DFT results

| Crystal | Symmetry | Case | Method | Remark | Result |
|---|---|---|---|---|---|
| dolomite-type MnSn(BO<sub>3</sub>)<sub>2</sub>(01-12) surface | - | terminated by half a plane of O over half a plane of B<sub>2</sub>O<sub>2</sub>, half a plane of O and MnSn | r2SCAN+U | - | local magnetic moment of the topmost Mn atoms 4.24 Bohr magnetons |
| pseudocubic Si<sub>3</sub>P<sub>4</sub>(100) surface | P-43m | - | r2SCAN | - | valence band maximum below the vacuum level 5.34 eV |
| WNbAs2P2 | Cm | - | PBEsol | - | bulk elastic modulus 166 GPa |
| ZrNbSi | Ima2 | - | PET-MAD-S 1.6 (machine-learned potential) | without LO-TO splitting | highest Γ-point phonon frequency 359 cm-1 |
| Pt<sub>3</sub>Ga | Pm-3m | on the lattice of Pt3Pb | PET-MAD-S 1.6 (machine-learned potential) | - | softest optical mode frequency at q = 0 (negative if unstable) -48.78 cm-1 |
| Sr<sub>2</sub>LaPt<sub>9</sub> | R-3m | - | r2SCAN | - | free-carrier plasma frequency 3.31 eV; RMS Fermi velocity 3.70 ×10⁵ m/s; ρλ 18.1 ×10⁻¹⁶ Ω m²; plasma frequency along the direction where it is lowest 2.63 eV; Drude plasma energy (maximum over directions) 3.60 eV; electrical resistivity times electron mean free path (ρ·λ) for transport along the best axis 15.2 ×10⁻¹⁶ Ω m² |
| Ba<sub>3</sub>CoSn<sub>2</sub>O<sub>9</sub> | P-3m1 | - | r2SCAN+U shifted to the HSE06 gap | - | RI at 589 nm (polarization ⊥ c) 2.86; RI at 589 nm (along c) 2.65 |
| CoPd<sub>5</sub>SiB(110) surface | Pmc2<sub>1</sub> | - | r2SCAN | - | electron work function 4.67 eV |
| germanium(II) iodide (GeI<sub>2</sub>) | R-3m | - | r2SCAN+rVV10 | - | energy separation between the two highest valence bands 0.90 eV |
| cubic perovskite potassium manganese trifluoride(110) surface | - | terminated by half a plane of F over KMnF, from the bulk band edges | r2SCAN+U | - | conduction band minimum below the vacuum level 1.94 eV |
| La<sub>3</sub>NiRh<sub>6</sub>Pt<sub>2</sub> | R-3m | - | r2SCAN | - | C<sub>abs</sub>/V of a small sphere in water (400–700 nm) 13 μm²/μm³; C<sub>abs</sub>/V of a small sphere in water (700–1350 nm) 3.3 μm²/μm³ |
| Cs<sub>3</sub>OsO<sub>5</sub> | Cmcm | - | HSE06 | - | max abs(m) in Os atomic spheres 0.36 Bohr magnetons; max abs(m) in O atomic spheres 0.13 Bohr magnetons |
| La2NiSi3 | Fmmm | - | r2SCAN | - | average atomic basin volume of lanthanum from Bader analysis 22.3 Å3; average atomic basin volume of nickel from Bader analysis 18.0 Å3; average atomic basin volume of silicon from Bader analysis 21.4 Å3 |
| Ni<sub>2</sub>RhIr<sub>3</sub> | C2/c | - | r2SCAN | - | free-carrier plasma frequency 4.25 eV; RMS Fermi velocity 2.89 ×10⁵ m/s; ρλ 8.83 ×10⁻¹⁶ Ω m²; plasma frequency along the direction where it is lowest 3.30 eV; Drude plasma energy (maximum over directions) 5.27 eV; electrical resistivity times electron mean free path (ρ·λ) for transport along the best axis 5.98 ×10⁻¹⁶ Ω m² |
| InNb<sub>4</sub>O<sub>5</sub>F | P4/mmm | - | r2SCAN | - | bare Drude plasma energy 2.53 eV; smallest principal Drude plasma energy ħω_p 0.77 eV; energy of the lowest plasmon mode 12.60 eV; opaque-surface solar absorptance α<sub>sol</sub> 62 %; T<sub>vis</sub> of a 10 nm film 35 %; energy width ΔE of the hyperbolic window 0.34 eV |
| CsAlC<sub>2</sub>S<sub>6</sub> | R-3 | - | r2SCAN | - | softest optical mode frequency at q = 0 (negative if unstable) 33.65 cm-1; one-third of the trace of the high-frequency dielectric tensor 4.770; polarization-averaged long-wavelength refractive index 2.184 |